r2SCAN+U gives VLiK₂Cl₆ in #225 a potassium electric field gradient (Vzz) of 0.082 ×10²¹ V/m², an EFG asymmetry parameter η at the K site of 0.01, a magnitude of the K quadrupole coupling constant of 0.120 MHz, a frequency of the uppermost K NQR line of 0.060 MHz, a lithium electric field gradient (Vzz) of 0.00 ×10²¹ V/m² and a vanadium electric field gradient (Vzz) of 7.37 ×10²¹ V/m².

r2SCAN meta-GGA predicts that VCu₂Te₃ in #12 has a vanadium electric field gradient (Vzz) of 1.62 ×10²¹ V/m², an EFG asymmetry parameter η at the V site of 0.93, a magnitude of the V quadrupole coupling constant of 2.04 MHz and a frequency of the uppermost V NQR line of 0.396 MHz.

r2SCAN+rVV10 predicts that ScCuEuTe₃ in #63 has a europium electric field gradient (Vzz) of -4.61 ×10²¹ V/m², an EFG asymmetry parameter η at the Eu site of 0.20, a magnitude of the Eu quadrupole coupling constant of 101 MHz, a frequency of the uppermost Eu NQR line of 29.9 MHz, a copper electric field gradient (Vzz) of 0.55 ×10²¹ V/m² and an EFG asymmetry parameter η at the Cu site of 0.22.

r2SCAN+rVV10 gives La3PtBi in Cmcm a bismuth electric field gradient (Vzz) of -2.73 ×10²¹ V/m², a magnitude of the Bi quadrupole coupling constant of 27.9 MHz and a frequency of the uppermost Bi NQR line of 4.61 MHz.

r2SCAN+rVV10 predicts that Au₂Sr₆NS in #14 has a nitrogen electric field gradient (Vzz) of -0.63 ×10²¹ V/m², an EFG asymmetry parameter η at the N site of 0.90, a magnitude of the N quadrupole coupling constant of 0.310 MHz, a frequency of the uppermost N NQR line of 0.302 MHz, a sulfur electric field gradient (Vzz) of -0.70 ×10²¹ V/m² and an EFG asymmetry parameter η at the S site of 0.34.

r2SCAN+rVV10 predicts that CsAgWS4 in P21/m has a tungsten electric field gradient (Vzz) of 8.39 ×10²¹ V/m² and an EFG asymmetry parameter η at the W site of 0.05.

r2SCAN+rVV10 gives C12H12CdI2N6 in P-1 a cadmium electric field gradient (Vzz) of 5.61 ×10²¹ V/m², an EFG asymmetry parameter η at the Cd site of 0.13, an iodine electric field gradient (Vzz) of -21.8 ×10²¹ V/m², an EFG asymmetry parameter η at the I site of 0.36, a magnitude of the I quadrupole coupling constant of 362 MHz and a frequency of the uppermost I NQR line of 106 MHz.

r2SCAN+rVV10 predicts that YKCs₂Cl₆ in #14 has a cesium electric field gradient (Vzz) of 3.00 ×10²¹ V/m², an EFG asymmetry parameter η at the Cs site of 0.66, a magnitude of the Cs quadrupole coupling constant of 0.249 MHz, a frequency of the uppermost Cs NQR line of 0.051 MHz, a potassium electric field gradient (Vzz) of -0.182 ×10²¹ V/m² and an EFG asymmetry parameter η at the K site of 0.79.

r2SCAN meta-GGA gives AlCo₇La₁₂ in #148 an aluminum electric field gradient (Vzz) of 1.99 ×10²¹ V/m², an EFG asymmetry parameter η at the Al site of 0.00, a magnitude of the Al quadrupole coupling constant of 7.04 MHz and a frequency of the uppermost Al NQR line of 2.11 MHz.

r2SCAN meta-GGA gives Pd₂MgSc₂ in #127 a scandium electric field gradient (Vzz) of 2.07 ×10²¹ V/m², an EFG asymmetry parameter η at the Sc site of 0.06, a magnitude of the Sc quadrupole coupling constant of 11.0 MHz, a frequency of the uppermost Sc NQR line of 2.35 MHz, a magnesium electric field gradient (Vzz) of 1.74 ×10²¹ V/m² and an EFG asymmetry parameter η at the Mg site of 0.00.

r2SCAN meta-GGA gives Sr2Rh2Sn in Fdd2 a tin electric field gradient (Vzz) of -14.9 ×10²¹ V/m² and an EFG asymmetry parameter η at the Sn site of 0.02.

r2SCAN meta-GGA predicts that Fe₄Mn₂GeSi in #166 has a manganese electric field gradient (Vzz) of 0.78 ×10²¹ V/m², an EFG asymmetry parameter η at the Mn site of 0.64, a magnitude of the Mn quadrupole coupling constant of 6.24 MHz, a frequency of the uppermost Mn NQR line of 1.75 MHz, a germanium electric field gradient (Vzz) of -1.07 ×10²¹ V/m² and an EFG asymmetry parameter η at the Ge site of 0.99.

r2SCAN+rVV10 predicts that AlCdSbPo in #160 has an antimony electric field gradient (Vzz) of -3.51 ×10²¹ V/m², an EFG asymmetry parameter η at the Sb site of 0.00, a magnitude of the Sb quadrupole coupling constant of 46.1 MHz, a frequency of the uppermost Sb NQR line of 13.8 MHz, a polonium electric field gradient (Vzz) of 32.6 ×10²¹ V/m² and an EFG asymmetry parameter η at the Po site of 0.00.

r2SCAN meta-GGA predicts that CaAgGa in P-6m2 has a gallium electric field gradient (Vzz) of 10.8 ×10²¹ V/m², an EFG asymmetry parameter η at the Ga site of 0.00, a magnitude of the Ga quadrupole coupling constant of 44.6 MHz and a frequency of the uppermost Ga NQR line of 22.3 MHz.

r2SCAN meta-GGA gives SrMg2In9 in P4/mmm a strontium electric field gradient (Vzz) of 1.33 ×10²¹ V/m², an EFG asymmetry parameter η at the Sr site of 0.00, a magnitude of the Sr quadrupole coupling constant of 9.80 MHz, a frequency of the uppermost Sr NQR line of 1.63 MHz, a magnesium electric field gradient (Vzz) of -0.08 ×10²¹ V/m² and an EFG asymmetry parameter η at the Mg site of 0.00.

r2SCAN+rVV10 gives PNH₂F₂ in #14 a phosphorus electric field gradient (Vzz) of -18.4 ×10²¹ V/m², an EFG asymmetry parameter η at the P site of 0.29, a nitrogen electric field gradient (Vzz) of -7.09 ×10²¹ V/m², an EFG asymmetry parameter η at the N site of 0.09, a magnitude of the N quadrupole coupling constant of 3.51 MHz and a frequency of the uppermost N NQR line of 2.71 MHz.